Simulation summary

According to r²SCAN+rVV10, Rb$_{2}$SiS$_{4}$ [C2/m, no. 12] has a NN Si–S separation of 2.06 Å, a shortest S–S distance of 2.10 Å and a NN Rb–S separation of 3.29 Å.
According to r²SCAN+rVV10, C$_{2}$H$_{4}$N$_{6}$O$_{4}$ [P$\bar{1}$, no. 2] has a NN H–N separation of 1.02 Å, a NN O–N separation of 1.22 Å, a shortest N–N distance of 1.32 Å and a NN C–N separation of 1.33 Å.
According to DFT-r2SCAN, Ca$_{2}$PtAu$_{3}$Sn$_{4}$ [P$\bar{4}$m2, no. 115] has a NN Au–Sn separation of 2.63 Å, a NN Pt–Sn separation of 2.70 Å and a NN Ca–Sn separation of 3.44 Å.
At the DFT-r2SCAN level, Cu$_{3}$MoO$_{3}$F$_{3}$ [R3, no. 146] shows a NN Mo–O separation of 1.82 Å, a NN Cu–O separation of 1.93 Å and a NN Cu–F separation of 2.02 Å.
At the DFT-r2SCAN level, Zr$_{2}$Ti$_{4}$Cu$_{3}$N$_{3}$ [C2/c, no. 15] shows a NN Ti–N separation of 2.04 Å, a NN Zr–N separation of 2.31 Å and a shortest Cu–Cu distance of 2.62 Å.
According to DFT-r2SCAN, SrAu6Si [R-3m] has a NN Au–Si separation of 2.46 Å and a NN Sr–Au separation of 3.44 Å.
According to DFT-r2SCAN, Cu12GaAl3 [P4/mmm] has a NN Cu–Al separation of 2.57 Å, a shortest Cu–Cu distance of 2.57 Å and a NN Cu–Ga separation of 2.58 Å.
According to DFT-r2SCAN, YMgSi$_{3}$ [Cmcm, no. 63] has a shortest Si–Si distance of 2.33 Å, a NN Mg–Si separation of 2.73 Å and a NN Y–Si separation of 3.00 Å.
At the DFT-r2SCAN level, ZrPdAu4 [C2/m] shows a shortest Au–Au distance of 2.82 Å and a NN Zr–Pd separation of 2.82 Å.
According to DFT-r2SCAN, CaSn(PO$_{4}$)$_{2}$ [C2/m, no. 12] has a NN P–O separation of 1.50 Å, a NN Sn–O separation of 2.00 Å and a NN Ca–O separation of 2.33 Å.
According to DFT-r2SCAN, Li$_{2}$BaAsP [I4mm, no. 107] has a NN As–P separation of 2.41 Å, a NN Li–P separation of 2.63 Å and a NN Ba–P separation of 3.40 Å.
According to DFT-r2SCAN, neodymium oxyselenide [P$\bar{3}$m1, no. 164] has a NN Nd–O separation of 2.37 Å and a NN Nd–Se separation of 3.08 Å.
According to DFT-r2SCAN, TiTa3Mn2 [P4/mmm] has a NN Ta–Mn separation of 2.63 Å and a NN Ti–Ta separation of 2.84 Å.
According to DFT-r2SCAN, Y4RuIn [F-43m] has a NN Y–Ru separation of 2.77 Å, a shortest In–In distance of 3.18 Å and a NN Y–In separation of 3.25 Å.
At the r²SCAN+U level, Ba$_{3}$Zr$_{2}$VO$_{9}$ [C2/m, no. 12] shows a NN V–O separation of 1.88 Å, a NN Zr–O separation of 2.06 Å and a NN Ba–O separation of 2.86 Å.
According to r²SCAN+rVV10, Sr11P10 [Immm] has a shortest P–P distance of 2.16 Å and a NN Sr–P separation of 2.86 Å.
At the r²SCAN+U level, K2CoNpO6 [I4/mmm] shows a NN Co–O separation of 1.78 Å, a NN Np–O separation of 1.85 Å and a NN K–O separation of 2.84 Å.
According to DFT-r2SCAN, Sr$_{2}$PbSi$_{3}$O$_{9}$ [P$\bar{1}$, no. 2] has a NN Si–O separation of 1.60 Å, a NN Pb–O separation of 2.34 Å and a NN Sr–O separation of 2.44 Å.
According to DFT-r2SCAN, Rb$_{3}$Al$_{2}$(PO$_{4}$)$_{3}$ [Cmc2$_{1}$, no. 36] has a NN P–O separation of 1.49 Å, a NN Al–O separation of 1.73 Å and a NN Rb–O separation of 2.90 Å.
According to r²SCAN+rVV10, NaLiPo [Pnma, no. 62] has a NN Li–Po separation of 2.88 Å and a NN Na–Po separation of 3.22 Å.
According to r²SCAN+rVV10, K3Y3ThTe8 [R-3m] has a NN Y–Te separation of 3.09 Å, a NN Th–Te separation of 3.15 Å and a NN K–Te separation of 3.49 Å.
According to DFT-r2SCAN, Ti$_{3}$TaW [C2/m, no. 12] has a NN Ti–W separation of 2.64 Å, a shortest Ti–Ti distance of 2.67 Å and a NN Ta–W separation of 2.79 Å.
According to r²SCAN+rVV10, Rb$_{2}$KAu$_{3}$Sb$_{2}$ [R$\bar{3}$m, no. 166] has a NN Au–Sb separation of 2.67 Å, a shortest Rb–Rb distance of 3.49 Å and a NN K–Sb separation of 4.04 Å.
At the r²SCAN+rVV10 level, RaSn$_{2}$Cl$_{6}$ [C2/m, no. 12] shows a NN Sn–Cl separation of 2.52 Å and a NN Ra–Cl separation of 3.24 Å.
According to DFT-r2SCAN, Mg$_{8}$Rh$_{2}$Ga [C2/m, no. 12] has a NN Mg–Rh separation of 2.65 Å and a NN Mg–Ga separation of 2.81 Å.
According to DFT-r2SCAN, Cu$_{6}$InAl$_{6}$ [Immm, no. 71] has a shortest Cu–Cu distance of 2.50 Å, a NN Cu–Al separation of 2.51 Å, a shortest Al–Al distance of 2.60 Å and a NN In–Al separation of 2.94 Å.
At the DFT-r2SCAN level, Zr$_{6}$PtIn$_{2}$ [P$\bar{6}$2m, no. 189] shows a NN Zr–Pt separation of 2.72 Å and a NN Zr–In separation of 3.05 Å.
According to DFT-r2SCAN, Ti8CoCu3 [P4/mmm] has a NN Ti–Co separation of 2.58 Å and a NN Ti–Cu separation of 2.69 Å.
According to r²SCAN+rVV10, NbVSe$_{5}$ [P2$_{1}$/m, no. 11] has a shortest Se–Se distance of 2.35 Å, a NN V–Se separation of 2.43 Å and a NN Nb–Se separation of 2.64 Å.
According to r²SCAN+rVV10, SbBrO$_{2}$F$_{6}$ [P2/c, no. 13] has a NN Br–O separation of 1.59 Å and a NN Sb–F separation of 1.87 Å.
At the DFT-r2SCAN level, Na2CoAgH6 [P-3m1] shows a NN Co–H separation of 1.54 Å, a NN Ag–H separation of 2.11 Å and a NN Na–H separation of 2.36 Å.
According to r²SCAN+rVV10, C$_{28}$H$_{14}$Cl$_{2}$N$_{4}$ [P$\bar{1}$, no. 2] has a NN C–H separation of 1.08 Å, a NN C–N separation of 1.17 Å, a shortest C–C distance of 1.36 Å and a NN C–Cl separation of 1.72 Å.